orthorhombic Zn$_2$TiO$_4$ (zinc orthotitanate) (Imma) | r2SCAN shifted to the HSE06 gap | onset of direct absorption at 1 per μm: 3.87 eV | calculated onset above band gap: 0.71 eV | onset of direct absorption at 10 per μm: 4.22 eV | direct absorption at 589 nm: 0.00 per μm | efficiency of an ideal solar cell 0.5 μm thick by direct absorption: 0.2 %